ZrS₂ (zirconium disulfide) (R-3m, no. 166), Co_Zr center by r²SCAN+rVV10 with HSE06 band edges -> E_ZPL (electron capture, initial charge 0) 1.09 eV, relaxation energy for electron capture in charge state 0 0.28 eV, mean energy of the phonons coupled to electron capture by a center of charge 0 31 meV, Huang–Rhys factor (lower bound) for electron capture in the 0 charge state 9.0, classical ΔEb for nonradiative electron capture at charge 0 0.58 eV, luminescence peak if a centre of charge 0 captures an electron radiatively 0.81 eV
ordered RhIn₀.₇₅Al₀.₂₅ (P4/mmm, no. 123) by r²SCAN -> real part ε1 of the complex permittivity for 633 nm light -0.37, absorptive part ε2 of the complex permittivity for 633 nm light 14
Bi₂AgRuO₆ (R3, no. 146) by r²SCAN (remark: doubtful; without LO-TO splitting) -> highest phonon wavenumber at q = 0 (without LO–TO splitting) 615 cm⁻¹
SnCoRhTi (F-43m, no. 216), (110) surface, film 8.7 angstroms in thickness by PBEsol (remark: not the ground state) -> density of states within about 0.2 eV of the Fermi energy 0.784 states/eV per atom, spin polarization ratio near the Fermi energy -0.31 %, maximum local spin moment 0.615 μ_B